Simulation summary

Calculations on Ag3IrCl8 (C222) with r2SCAN+rVV10 yield a ΔHf of -0.67 eV/atom.

With MACE-MPA-0 (machine-learned potential), we obtain for Ti3Rh6SnPb2 (Immm) a ΔHf of -0.54 eV/atom.

With r2SCAN+rVV10, we obtain for SrNiO3 (Pnma) a ΔHf of -2.01 eV/atom.

With PET-MAD-S 1.6 (machine-learned potential), we obtain for Cs2CaCdBr6 (Fm-3m) a ΔHf of -1.98 eV/atom.

Calculations on Cs2Pt (Fm-3m) with LAK yield a ΔHf of -0.37 eV/atom.

Calculations on SrPdAuGa2 (I-4m2) with r2SCAN yield a ΔHf of -0.67 eV/atom.

Calculations on Pt7Al (Fm-3m) with LDA (remark: doubtful: it includes the strain energy of another functional's geometry) yield a ΔHf of -0.33 eV/atom.

Calculations on HfVB2 (Amm2) with r2SCAN yield a ΔHf of -0.77 eV/atom.

Calculations on Sc6Ru5Sb (Immm) with r2SCAN yield a ΔHf of -0.65 eV/atom.

Experimentally, HfN (Fm-3m) has a formation enthalpy of -369.4 kJ/mol (NaCl type). With vdW-DF-cx, we obtain for rock-salt HfN (remark: doubtful: it includes the strain energy of another functional's geometry) a ΔHf of -2.00 eV/atom.

With PBEsol, we obtain for SnGe3Se4 (Pmmm) a ΔHf of -0.27 eV/atom.

Experimentally, TaSi2 (P6422) has a formation enthalpy of -115.9 kJ/mol (298 K). With r2SCAN, we obtain for hexagonal TaSi2 a ΔHf of -0.45 eV/atom.